Computed values

- TaTc₂Sb (Fm3̄m): r2SCAN magnetic moment 0.00 μB per formula unit
- WCl₃ (Pm3̄m): r2SCAN+rVV10 total magnetization per formula unit 0.00 μ_B
- InAlP₂S₈ (P222): rev-vdW-DF2 magnetic moment 0.00 μB per formula unit
- CsMn3P5O19 (Cm): PBE+U (remark: another spin order may be lower) total magnetic moment 8.99 μB/formula unit